Computed values

## W₂Pt₂AgAu in Imma
GGA-PBEsol results
conventional cell volume: 378.1 Å³
number of atoms in the cell: 24

## PBr4Cl in P-43m
r2SCAN+D4 results
unit cell volume (6 atoms): 204.3 Å³
volume per atom: 34.05 Å³